Simulation summary

When Nb1 O4 Pd1 in No. 7 is calculated with r²SCAN, the cell volume V (Z = 8) is 552.0 Å³.

We ran r2SCAN+rVV10 on Li5 O5 Sb1 in No. 12 and found that its cell volume V is 210.8 Å³ and its number of atoms in the cell is 22.

We ran TPSS on ordered TiRhAs₀.₇₅P₀.₂₅ in No. 215 and found that its cell volume (12 atoms) is 198.4 Å³.

We ran HSE06 on Ag4 Al1 Ga3 Te12 Zn4 in No. 1 and found that its cell volume V is 727.0 Å³ and its number of formula units Z is 1.

When potassium trimolybdate in No. 15 is calculated with r2SCAN0, the unit cell volume (60 atoms) is 967.2 Å³ and the volume per atom is 16.12 Å³.

We ran r2SCAN+U on Ca2 Mn1 O6 Ti1 in No. 14 and found that its volume of the conventional unit cell is 214.6 Å³ and its number of atoms in the cell is 20.

When W2MoO9 in Cmmm is calculated with PBEsol, the unit cell volume is 360.4 Å³ and the number of atoms in the cell is 24.

We ran r2SCAN+rVV10 on Bi2GeO5 in Cmc21 and found that its volume of the unit cell is 459.8 Å³ and its number of atoms in the cell is 32.

When Mn1 Nb1 O7 Sc2 in No. 8 is calculated with PBEsol, the unit cell volume is 292.4 Å³ and the number of atoms in the cell is 22.

We ran PBE on Co2 Ge2 La1 in No. 139 and found that its cell volume V is 173.0 Å³ and its number of atoms in the cell is 10.

When Ca1 Cu2 Ge2 in No. 139 is calculated with AM05, the unit cell volume is 169.5 Å³ and the number of formula units Z is 2.

When Cd1 S4 Sc2 in No. 122 is calculated with PBE, the volume of the unit cell (Z = 4) is 596.7 Å³ and the volume per atom is 21.31 Å³.

When Al2 Ga3 In1 Se3 Te3 in No. 8 is calculated with PET-OMAD-S+D3(BJ) (machine-learned potential), the unit-cell volume (24 atoms) is 625.5 Å³ and the volume per atom is 26.06 Å³.

When Ni5AlSiTe2 in I4mm is calculated with r²SCAN, the unit cell volume is 265.3 Å³ and the number of formula units Z is 2.

When Rb2LiIrH6 in P-3m1 is calculated with HSE06, the unit-cell volume is 154.3 Å³ and the number of atoms in the cell is 10.

When Ba3Ti2O6 in I4/mmm is calculated with HSE06, the unit cell volume is 342.4 Å³ and the number of atoms in the cell is 22.

When molybdenum in No. 66 is calculated with SOGGA, the unit cell volume (12 atoms) is 187.2 Å³.

We ran r2SCAN+rVV10 on Si1 Te3 Y1 in No. 148 and found that its volume of the unit cell (hexagonal axes) is 997.5 Å³ and its number of atoms in the cell is 30.

When dhcp aluminum in No. 194 is calculated with PBE, the cell volume V is 65.92 Å³, the number of atoms in the cell is 4 and the volume per atom is 16.48 Å³.

When scandium aluminate in No. 221 is calculated with r²SCAN, the cell volume is 47.06 Å³, the number of formula units Z is 1 and the volume per atom is 9.412 Å³.

We ran r²SCAN on Fe1 Ga1 V1 in No. 107 and found that its unit cell volume (6 atoms) is 73.47 Å³.

We ran r²SCAN on Al2 Ba1 Ni1 Zn1 in No. 107 and found that its unit cell volume is 213.0 Å³ and its number of atoms in the cell is 10.

When Mo1 N6 Ti4 in No. 12 is calculated with r²SCAN, the conventional cell volume is 220.9 Å³ and the number of atoms in the cell is 22.

When TiNbSi4 in Amm2 is calculated with PET-MAD-S 1.6 (machine-learned potential), the unit-cell volume (12 atoms) is 172.7 Å³.